DFT results

As3Se2 (R-3m) by r²SCAN+rVV10 -> unit cell volume (hexagonal axes, Z = 3) 336.8 Å³
Ba4YO5 (I4) by DFT-PBEsol -> unit cell volume 380.5 Å³, number of atoms in the cell 20, volume per atom 19.03 Å³
AlBiTe (Cmc21) by DFT-PBEsol -> unit cell volume 384.7 Å³, number of formula units Z 4
intermetallic Ta4W2Mo3 (P-3m1) by DFT-r2SCAN -> conventional cell volume 149.9 Å³, number of atoms in the cell 9, volume per atom 16.66 Å³
vanadium palladium silicide V2Pd8Si (Immm) by DFT-r2SCAN -> volume of the conventional unit cell (Z = 2) 325.6 Å³
intermetallic ScPdSn (Pnma) by DFT-r2SCAN -> conventional cell volume 238.2 Å³, number of atoms in the cell 12
Tl2CdTe2 (P21/m) by DFT-r2SCAN -> cell volume V 369.1 Å³, number of atoms in the cell 10
BiAsSe2Te (R-3m) by PET-OMat-S+D3(BJ) (machine-learned potential) -> volume of the unit cell (hexagonal axes, Z = 6) 811.6 Å³
Heusler Ru2MnGa (Fm-3m) by DFT-PBE -> conventional cell volume 214.6 Å³, number of atoms in the cell 16, volume per atom 13.41 Å³
Ag2MnGeTe4 (I-42m) by DFT-r2SCAN -> cell volume 502.1 Å³, number of formula units Z 2
intermetallic ZrFe2In5 (I4/mmm) by PET-OMat-S (machine-learned potential) -> unit cell volume 315.2 Å³, number of formula units Z 2
B33 ZrPd by BEEF-vdW -> volume of the unit cell (Z = 4) 154.9 Å³, volume per atom 19.36 Å³
calcium gallium antimonide Ca6GaSb2 (P-62m) by r²SCAN+rVV10 -> volume of the unit cell 274.3 Å³, number of atoms in the cell 9, volume per atom 30.48 Å³
ordered Zr0.5Ti0.5Zn5 (C2/m) by DFT-HSE06 -> volume of the conventional unit cell (24 atoms) 374.3 Å³
NaCl-type SnSe by DFT-PBE -> cell volume 228.5 Å³, number of atoms in the cell 8
ordered Hf0.5Ti0.5O2 (Cmmm) by DFT-r2SCAN -> unit cell volume 137.6 Å³, number of atoms in the cell 12
mercury lead selenide HgPbSe2 (P-4m2) by DFT-HSE06 -> conventional cell volume 138.4 Å³, number of atoms in the cell 4, volume per atom 34.60 Å³
ZnGeN2 (P6_3/mmc) by DFT (LDA) -> cell volume V (Z = 2) 100.3 Å³
lanthanum cobalt rhodium phosphide LaCoRhP2 (I-4m2) by DFT-r2SCAN -> unit-cell volume 171.2 Å³, number of atoms in the cell 10
lanthanum gold antimonide La2Au7Sb3 (R32) by DFT-r2SCAN -> unit cell volume (hexagonal axes, Z = 3) 835.2 Å³
lanthanum nickel phosphide LaNi2P2 (I4/mmm) by MACE-MPA-0 (machine-learned potential) -> conventional cell volume (10 atoms) 152.9 Å³
manganese cobalt germanide MnCoGe (P6_3/mmc) by MACE-MPA-0 (machine-learned potential) -> unit cell volume (Z = 2) 75.58 Å³, volume per atom 12.60 Å³
Gd2Sb (I4/mmm) by DFT-r2SCAN -> cell volume V (12 atoms) 351.0 Å³
intermetallic Ag4Au4Al (Cm) by DFT-HSE06 -> cell volume V 310.8 Å³, number of formula units Z 2